Simulation summary

Formula & Space group & Theory & Net magnetic moment [μB/atom] \\
\hline
tetragonal CaMg$_2$Pd$_2$ & #139 & DFT-r2SCAN & 0.00 \\
K3Na(SO4)2 & P-3m1 & DFT-PBE & 0.00 \\
half-Heusler ZrCoAs & - & DFT-r2SCAN & 0.00 \\
rhombohedral Al$_2$(CN$_2$)$_3$ & #167 & DFT-r2SCAN & 0.00 \\
orthorhombic MoReO$_5$ & #38 & DFT-r2SCAN & 0.00 \\
rhombohedral SrYb$_4$O$_5$ & #166 & DFT-r2SCAN & 0.00 \\
YNb2V2Fe8 & P6/mmm & DFT-r2SCAN & 0.00 \\
antiperovskite Sr$_3$SnO & - & DFT-PBE & 0.00 \\
tetragonal YTl & #123 & DFT-r2SCAN & 0.00 \\
SrMn2SbAs & I4mm & DFT-r2SCAN & 0.00 \\
LiV2Cl6 & Pnnm & DFT-r2SCAN & 0.56 \\
EuAu2Si2 & I4/mmm & DFT-r2SCAN & 0.00 \\
AgSb5Te4 & R-3m & r²SCAN+rVV10 & 0.00 \\
tetragonal CsBa$_2$Nb$_3$O$_{10}$ & #123 & DFT-HSE06 & 0.00 \\
monoclinic SnI$_2$ (tin(II) iodide) & #12 & r²SCAN+rVV10 & 0.00 \\
CaHI & P4/nmm & rev-vdW-DF2 & 0.00 \\